First-principles data

## potassium gallium uranium chloride (KGaUCl₆) (P3̄1c)
r2SCAN+U results
electron occupation of the 3p subshell per potassium atom: 6.0
occupied K 3p band center relative to the valence band maximum: -12.72 eV
electron occupation of the 4s subshell per gallium atom: 2.0
occupied Ga 4s band center relative to the valence band maximum: -2.58 eV
electron occupation of the 4p subshell per gallium atom: 0.8
electron occupation of the 6d subshell per uranium atom: 2.1

## Ac3RuO6(BO3) (P63)
r2SCAN results
electron occupation of the 2p subshell per boron atom: 1.0
occupied B 2p band center relative to the valence band maximum: -4.79 eV
electron occupation of the 2p subshell per oxygen atom: 4.7
occupied O 2p band center relative to the valence band maximum: -2.73 eV

## Y2MnGe2 (C2/m)
r2SCAN results
electron occupation of the 4p subshell per germanium atom: 3.2
DOS-weighted average of E − EF over occupied Ge 4p states: -2.85 eV

## Au8ZnIn2 (Immm)
r2SCAN results
electron occupation of the 5d subshell per gold atom: 9.7
DOS-weighted average of E − EF over occupied Au 5d states: -4.62 eV
electron occupation of the 3d subshell per zinc atom: 10
DOS-weighted average of E − EF over occupied Zn 3d states: -7.79 eV
electron occupation of the 5s subshell per indium atom: 1.4
DOS-weighted average of E − EF over occupied In 5s states: -5.95 eV

## lanthanum tantalum nitride (La₂TaN₃) (C2/c)
r2SCAN results
electron occupation of the 5d subshell per lanthanum atom: 1.6
DOS-weighted average of E − EF over occupied La 5d states: -3.25 eV
electron occupation of the 4f subshell per lanthanum atom: 0.2
DOS-weighted average of E − EF over occupied La 4f states: -2.75 eV
electron occupation of the 5d subshell per tantalum atom: 3.0
DOS-weighted average of E − EF over occupied Ta 5d states: -4.02 eV

## Y8CoGa3 (P63mc)
r2SCAN results
electron occupation of the 4p subshell per gallium atom: 2.6
DOS-weighted average of E − EF over occupied Ga 4p states: -1.75 eV

## Hf₂AlSn₃ intermetallic (Amm2)
r2SCAN results
electron occupation of the 5p subshell per tin atom: 2.7
DOS-weighted average of E − EF over occupied Sn 5p states: -3.45 eV

## Ba3Ag2Zn9 (Immm)
r2SCAN results
electron occupation of the 5p subshell per barium atom: 6.0
DOS-weighted average of E − EF over occupied Ba 5p states: -14.07 eV
electron occupation of the 4d subshell per silver atom: 9.9
DOS-weighted average of E − EF over occupied Ag 4d states: -5.12 eV
electron occupation of the 3d subshell per zinc atom: 10
DOS-weighted average of E − EF over occupied Zn 3d states: -7.42 eV

## Nb₅Al₃ intermetallic (I4/mcm)
r2SCAN results
electron occupation of the 4d subshell per niobium atom: 4.3
DOS-weighted average of E − EF over occupied Nb 4d states: -1.83 eV
electron occupation of the 3p subshell per aluminum atom: 2.2
DOS-weighted average of E − EF over occupied Al 3p states: -2.47 eV

## C2 Ge1 Si1 Ta4 (P6̄m2)
r2SCAN results
electron occupation of the 3p subshell per silicon atom: 2.9
DOS-weighted average of E − EF over occupied Si 3p states: -3.56 eV
electron occupation of the 2p subshell per carbon atom: 3.3
DOS-weighted average of E − EF over occupied C 2p states: -5.19 eV

## Ag3Pt3Te8 (R-3m)
r2SCAN+rVV10 results
electron occupation of the 4d subshell per silver atom: 9.8
DOS-weighted average of E − EF over occupied Ag 4d states: -4.87 eV
electron occupation of the 5d subshell per platinum atom: 8.8
DOS-weighted average of E − EF over occupied Pt 5d states: -4.31 eV
electron occupation of the 5s subshell per tellurium atom: 1.9
DOS-weighted average of E − EF over occupied Te 5s states: -11.94 eV

## scandium titanium tin nitride (ScTi₃Sn₂N₂) (P3m1)
r2SCAN results
electron occupation of the 3d subshell per scandium atom: 1.8
DOS-weighted average of E − EF over occupied Sc 3d states: -2.92 eV
electron occupation of the 3d subshell per titanium atom: 2.8
DOS-weighted average of E − EF over occupied Ti 3d states: -2.60 eV
electron occupation of the 5s subshell per tin atom: 1.4
DOS-weighted average of E − EF over occupied Sn 5s states: -7.89 eV

## francium rubidium bismuth fluoride (Fr₂RbBiF₆) (P2₁/c)
r2SCAN results
electron occupation of the 2p subshell per fluorine atom: 5.7
occupied F 2p band center relative to the valence band maximum: -2.49 eV

## Pd₂AuGa₄ intermetallic (C2/m)
r2SCAN results
electron occupation of the 4p subshell per gallium atom: 2.0
DOS-weighted average of E − EF over occupied Ga 4p states: -3.68 eV

## Mg₃Rh₂Ag intermetallic (P4/mmm)
r2SCAN results
electron occupation of the 4d subshell per rhodium atom: 8.9
DOS-weighted average of E − EF over occupied Rh 4d states: -1.90 eV
electron occupation of the 4d subshell per silver atom: 9.9
DOS-weighted average of E − EF over occupied Ag 4d states: -5.43 eV

## cesium copper scandium fluoride (CsCuScF₆) (Imma)
r2SCAN+U results
electron occupation of the 2p subshell per fluorine atom: 5.7
occupied F 2p band center relative to the valence band maximum: -3.04 eV